| formula | symmetry | system | method | remark | result |
|---|---|---|---|---|---|
| Co3Au3Sn2 | Pm | +1% uniaxial strain parallel to [010] | HSE06 | - | average DOS within approximately ±0.4 eV of the Fermi level 0.276 states/eV per atom; largest single-site spin moment (m_max) 1.896 Bohr magnetons |
| Y4N2Te2S | C2/m | mobile holes (h⁺) | r²SCAN + spin-orbit coupling | The undoped crystal's own electrons and holes change the coefficient by 10 μV/K or more up to 10¹⁸ per cm³ at 900 K, and the second set's often at heavier doping and lower temperature too. Those values hang on the gap, and on giving electrons and holes the same relaxation time. r2SCAN usually makes a gap too narrow. HSE06 gives these bands a gap of 1.51 eV | thermoelectric power at 600 K and a carrier density of 1e+18 cm⁻³ 574 μV/K; thermoelectric power at 600 K and a carrier density of 1e+19 cm⁻³ 377 μV/K; thermoelectric power at 600 K and a carrier density of 1e+20 cm⁻³ 190 μV/K; thermoelectric power at 600 K and a carrier density of 1e+21 cm⁻³ 78 μV/K |
| Mn7Sb10O18Br8 | P-1 | 121Sb Mössbauer spectrum | r²SCAN+rVV10 | - | ⟨δ⟩ relative to InSb -4.09 mm/s |
| ordered Sr0.5Ca0.5Al2 | F-43m | - | r²SCAN | - | C11 110 GPa; C12 28.7 GPa; C44 42.7 GPa |
| Ba2ScAuO6 | Fm-3m | substitutional F impurity at the O site, substituted fraction x = 1/24 | r²SCAN | - | calculated width of the largest electronic gap close to E_F 0.573 eV; calculated HOMO-LUMO gap 0.573 eV |
| CoFeGe2O6 | C2/c | at a temperature of 300 K | r²SCAN+U | - | upper cut-off frequency enclosing 50% of the integrated spectral thermal conductivity κ(ω) for 100 nm grains 86 1/cm; upper cut-off frequency enclosing 90% of the integrated spectral thermal conductivity κ(ω) for 100 nm grains 226 1/cm |
| non-crystalline Zn0.46Ga0.35Sn0.19O1.365 | - | - | r²SCAN+rVV10 | a learned potential made the glass | Cahill-Pohl minimum thermal conductivity at 300 K 0.98 W/m·K; Cahill-Pohl minimum thermal conductivity at high temperature 1.1 W/m·K; longitudinal wave velocity 5.18 km s⁻¹; shear wave speed 2.64 km s⁻¹ |
| MoCl3 | R-3c | - | PBEsol | - | softest optical mode frequency at q = 0 (negative if unstable) 110.1 1/cm |
| Sr2NiGa | R3m | - | r²SCAN+rVV10 | - | unsigned quadrupole coupling constant (QCC) of Ga 29.5 MHz; highest zero-field quadrupole resonance frequency of the Ga nuclei 14.7 MHz |
| SrV3O7 | Pnma | at a temperature of 300 K | r²SCAN+U | - | Λ_median of heat-carrying phonons 9.5 nm; median group velocity v_g of the heat carriers 2.5 km s⁻¹; median lifetime of heat-carrying phonons 4.5 ps |
| Ag10Si4O13 | P-1 | substitutional As impurity at the Si site, site multiplicity 2, Wyckoff letter i, coordinates 0.07, 0.97, 0.25 | HSE06 | - | (+/0) charge transition level above the VBM 1.58 eV; donor ionization energy (+/0) 0.05 eV |
| AcScPuO6 | P-31c | - | r²SCAN+U | - | mean net atomic charge of Sc from Bader analysis 2.09 e; mean net atomic charge of Ac from Bader analysis 2.41 e; mean net atomic charge of Pu from Bader analysis 2.66 e; mean net atomic charge of O from Bader analysis -1.19 e |
| MgSnF6 | R-3 | (11-20) surface, ending in half a plane of F over half a plane of F and F, from the bulk band edges | r²SCAN | - | surface electron affinity (EA) 5.17 eV |
| LiCaLuF6 | P3 | +1.6% uniaxial strain parallel to [1-100] | r²SCAN | - | average volume per atom 11.2 Å^3/atom |
| CsSb(PO4)2 | P-3 | at a temperature of 600 K | r²SCAN | - | phonon frequency below which 50% of the heat is carried 67 1/cm; phonon frequency below which 90% of the heat is carried 388 1/cm |
| Ca3Pb6BiSb2 | C2/m | - | PET-OMat-S (machine-learned potential) | - | average volume per atom 30.4 Å^3/atom |
| Sr3Ag2Fe2O5Se2 | I4/mmm | - | r²SCAN | - | C11 156 GPa; C12 103 GPa; C13 58.7 GPa; C33 111 GPa; C44 47.4 GPa; C66 79.7 GPa |
| MgMnGe | P4/nmm | (101) facet, top layer Mg, then Mn | r²SCAN | - | work function Φ 3.21 eV |
| Fe2TaAl | Cm | - | r²SCAN | - | shear modulus G 97 GPa; elastic modulus (E) 244 GPa |
| RbAlTi3O8 | Cm | - | r²SCAN | - | shortest Ti–O distance 1.85 Å; shortest Al–O distance 1.86 Å; nearest-neighbour spacing d(Rb–Rb) 2.96 Å |
| CdZnSnSe4 | I-4 | -1% (001) biaxial strain | PBEsol | - | softest optical mode frequency at q = 0 (negative if unstable) 56.92 1/cm |
| SrCoN | P4_2/mmc | (001) facet | r²SCAN | - | work function Φ 1.90 eV |
| Y5Rh2Ir | Pbam | - | r²SCAN | - | EFG V_zz (Rh) -2.78 ×10²¹ V/m²; (V_xx − V_yy)/V_zz at the Rh site 0.67 |
| Co3Sn4 | R-3m | 119Sn Mössbauer spectrum | r²SCAN | - | average Mössbauer isomer shift (IS) referenced to CaSnO3 or SnO2 1.88 mm/s |
| Hf5C4O | Immm | - | PBEsol | - | softest optical mode frequency at q = 0 (negative if unstable) 104.2 1/cm |
| Ca2MnN3 | P-1 | - | HSE06 | - | largest single-site spin moment (m_max) 1.560 Bohr magnetons |
| ScPdSn | P-62m | - | r²SCAN | - | ΔH_f -0.88 eV/atom |
| ordered GaAs0.75P0.25 | P-43m | (100) facet, top layer half a layer of As, then 2 Ga | r²SCAN | - | vertical relaxation of surface arsenic (negative towards the centre of the slab) 0.06 Å |
| Rb2Cu2TiS4 | P4_2/mcm | substitutional Mg impurity at the Cu site | r²SCAN with HSE06 band edges | further charges may be stable | zero-phonon line energy E_ZPL for capture of a hole by the defect with charge 0 1.65 eV; lattice relaxation energy for hole capture by the 0 charge state 0.33 eV; mean phonon energy ħω for hole capture at q = 0 38 meV; lower bound on the Huang–Rhys factor S for hole capture in charge state 0 8.5; classical energy barrier for hole capture by multiphonon emission at charge 0 1.33 eV; free-to-bound emission peak (radiative hole capture, initial q = 0) 1.32 eV |
| Mn2Al3 | P-1 | - | r²SCAN | - | electronic DOS at the Fermi energy 0.42 per eV per atom |
| Sc2AlGe2 | Immm | - | r²SCAN | - | calculated band gap E_g 0.00 eV |
| NaCdPO4 | Pnma | - | r²SCAN | - | maximum phonon wavenumber 1131 1/cm; frequency of the highest longitudinal optical (LO) mode at the Γ point 1131 1/cm; phonon band center 418 1/cm; Θ_D from the first moment of the phonon DOS 802 K; largest phonon band gap 305 1/cm; energy of zero-point lattice vibrations 77.8 meV/atom |